Sr2YCoO5 in No. 4 by r2SCAN+U => net moment per formula unit 0.00 μB
Mn8Si2B3 in No. 59 by DFT (r2SCAN) (remark: the magnetic order is undecided) => net moment per formula unit 0.00 μB
BaLaCu2O4 in No. 51 by hybrid DFT (HSE06) => net moment per formula unit 0.00 μB
LiCu2O2 in Cmcm by DFT (r2SCAN) => net moment per formula unit 0.00 μB